Within MACE-MPA-0+D3(BJ) (machine-learned potential), Mg4TiSnO8 (space group P2/m) is found to have a cell volume V (Z = 1) of 151.3 Å³.
La23Ti (space group P63/mcm) was studied in r2SCAN, where its cell volume V equals 1768 Å³, its number of formula units Z equals 2 and its volume per atom equals 36.84 Å³.
Within BEEF-vdW, GeTeI (space group P-1, No. 2) is found to have a cell volume V of 249.6 Å³ and a number of atoms in the cell of 6.
Cd5Se3Te2 (space group Imm2, No. 44) was studied in r2SCAN (remark: doubtful: two programs disagree under PBEsol), where its cell volume V equals 625.5 Å³ and its number of formula units Z equals 2.
Within rev-vdW-DF2, SrAl2Te4 (space group I422, No. 97) is found to have a cell volume V of 467.1 Å³ and a number of atoms in the cell of 14.
As6WO12 (space group R-3, No. 148) was studied in r2SCAN, where its cell volume V (hexagonal axes, Z = 3) equals 871.5 Å³.
Within HSE06+D3, Ga3AlSe2S2 (space group P3m1) is found to have a cell volume V (8 atoms) of 188.7 Å³ and a volume per atom of 23.59 Å³.
AgCTeO3F3 (space group R-3, No. 148) was studied in r²SCAN+rVV10, where its cell volume V (hexagonal axes, 54 atoms) equals 915.8 Å³ and its volume per atom equals 16.96 Å³.
Within MACE-MPA-0 (machine-learned potential), Rb3LiAg2BiSb (space group Pm, No. 6) (remark: doubtful: it relaxed to a cell whose proportions differ from the given one's by over 8%) is found to have a cell volume V of 292.1 Å³, a number of formula units Z of 1 and a volume per atom of 36.51 Å³.
CdSb2Po2Br4 (space group P3m1, No. 156) was studied in HSE06+D3, where its cell volume V (Z = 1) equals 281.3 Å³ and its volume per atom equals 31.26 Å³.
CrFeGe (space group Pbcm, No. 57) was studied in r2SCAN, where its cell volume V (12 atoms) equals 164.5 Å³ and its volume per atom equals 13.71 Å³.
Within PBE, AuIn2 (space group P-3m1, No. 164) is found to have a cell volume V of 165.7 Å³ and a number of atoms in the cell of 6.